{"formula": "Ca2ZnNi2", "sg": "C2/m", "xc": "GGA-PBEsol", "unit cell volume [Å³]": 184.2, "number of formula units Z": 2, "volume per atom [Å³]": 18.42}
{"formula": "intermetallic Fe₃CoPt₂Ni₆", "sg": "#6", "xc": "EAM (force field)", "unit cell volume [Å³]": 136.6, "number of atoms in the cell": 12}
{"formula": "MgRh2PdB", "sg": "P4/mmm", "xc": "r²SCAN", "unit cell volume (Z = 1) [Å³]": 68.78}
{"formula": "Zr₅AlSiC₃", "sg": "#160", "xc": "vdW-DF-C09", "unit cell volume (hexagonal axes) [Å³]": 475.2, "number of atoms in the cell": 30}
{"formula": "intermetallic Y₃ScPt₄", "sg": "#123", "xc": "PET-OMat-S (machine-learned potential)", "unit cell volume (8 atoms) [Å³]": 164.5}
{"formula": "MgMnFeS3", "sg": "P3m1", "xc": "r²SCAN+rVV10", "unit cell volume [Å³]": 100.4, "number of atoms in the cell": 6}
{"formula": "Ga3Al2P2Sb3", "sg": "I-4m2", "xc": "GGA-PBEsol", "unit cell volume [Å³]": 502.6, "number of formula units Z": 2}
{"formula": "AuAsS₂", "sg": "#6", "xc": "BEEF-vdW", "unit cell volume (4 atoms) [Å³]": 109.6, "volume per atom [Å³]": 27.41}
{"formula": "nickel ruthenium indium telluride (Ni₂RuIn₆Te)", "sg": "#42", "xc": "r²SCAN", "unit cell volume (80 atoms) [Å³]": 1611, "volume per atom [Å³]": 20.14}
{"formula": "thallium palladium selenide (Tl₂Pd₃Se₄)", "sg": "#69", "xc": "r²SCAN", "unit cell volume [Å³]": 888.8, "number of atoms in the cell": 36, "volume per atom [Å³]": 24.69}
{"formula": "Fe", "sg": "Fm-3m", "xc": "RPBE", "unit cell volume (4 atoms) [Å³]": 41.93, "volume per atom [Å³]": 10.48}
{"formula": "intermetallic Pd₃Ag₂", "sg": "#123", "xc": "r²SCAN", "unit cell volume [Å³]": 157.7, "number of formula units Z": 2}
{"formula": "tungsten ruthenium silicide (WRu₅Si₄)", "sg": "#123", "xc": "SevenNet-0 (machine-learned potential)", "unit cell volume [Å³]": 132.5, "number of atoms in the cell": 10}
{"formula": "intermetallic NbNi₂Mg", "sg": "#123", "xc": "GGA-PBEsol", "unit cell volume [Å³]": 58.69, "number of atoms in the cell": 4}
{"formula": "barium iridium zinc selenide (Ba₂IrZnSe₆)", "sg": "#225", "xc": "MACE-MPA-0 (machine-learned potential)", "unit cell volume (Z = 4) [Å³]": 1061}
{"formula": "Li₁₀N₃Br", "sg": "#187", "xc": "GGA-PBEsol", "unit cell volume (Z = 1) [Å³]": 179.0, "volume per atom [Å³]": 12.79}
{"formula": "indium aluminum phosphide (InAlP₂)", "sg": "#122", "xc": "PBE+D3", "unit cell volume [Å³]": 362.7, "number of atoms in the cell": 16}
{"formula": "intermetallic Ba₄SrZn₅", "sg": "#123", "xc": "GGA-PBEsol", "unit cell volume (10 atoms) [Å³]": 309.4, "volume per atom [Å³]": 30.94}
{"formula": "intermetallic LaScGa₃", "sg": "#63", "xc": "r²SCAN", "unit cell volume (20 atoms) [Å³]": 448.8}
{"formula": "Mo₂Al₂CN₃", "sg": "#156", "xc": "MACE-MPA-0 (machine-learned potential)", "unit cell volume (Z = 1) [Å³]": 78.14}
{"formula": "intermetallic Pr₂Co₂Al", "sg": "#71", "xc": "GGA-PBE", "unit cell volume [Å³]": 203.2, "number of formula units Z": 2}
{"formula": "MgPt3Se8", "sg": "R-3m", "xc": "r²SCAN+D3(BJ)-ATM", "unit cell volume (hexagonal axes) [Å³]": 792.3, "number of atoms in the cell": 36, "volume per atom [Å³]": 22.01}
{"formula": "molybdenum phosphide (Mo₂P₃)", "sg": "#38", "xc": "r²SCAN", "unit cell volume (10 atoms) [Å³]": 155.8}
{"formula": "Ge3Al5", "sg": "Cmmm", "xc": "SCAN", "unit cell volume (16 atoms) [Å³]": 271.1}
{"formula": "hafnium scandium silicide (HfScSi)", "sg": "#46", "xc": "BEEF-vdW", "unit cell volume [Å³]": 230.1, "number of formula units Z": 4, "volume per atom [Å³]": 19.17}
{"formula": "YGaN2", "sg": "P3m1", "xc": "PET-MAD-S 1.6 (machine-learned potential)", "unit cell volume [Å³]": 59.44, "number of formula units Z": 1, "volume per atom [Å³]": 14.86}
{"formula": "CsInSeTe", "sg": "#25", "xc": "GGA-PBE", "unit cell volume [Å³]": 178.0, "number of atoms in the cell": 4, "volume per atom [Å³]": 44.51}
{"formula": "Ra₄TeSeF₄", "sg": "#65", "xc": "SOGGA", "unit cell volume [Å³]": 532.2, "number of formula units Z": 2}
{"formula": "Ti₂BC", "sg": "#12", "xc": "DFT-LDA", "unit cell volume (64 atoms) [Å³]": 657.3}
{"formula": "tetragonal perovskite SrRuO₃", "sg": "#140", "xc": "r²SCAN", "unit cell volume [Å³]": 242.6, "number of atoms in the cell": 20, "volume per atom [Å³]": 12.13}
{"formula": "potassium iron oxide (K₂Fe₇O₁₀)", "sg": "#1", "xc": "r²SCAN+U", "unit cell volume [Å³]": 265.2, "number of atoms in the cell": 19, "volume per atom [Å³]": 13.96}
{"formula": "Al2B4N5P", "sg": "R3", "xc": "GGA-PBEsol", "unit cell volume (hexagonal axes) [Å³]": 316.1, "number of atoms in the cell": 36}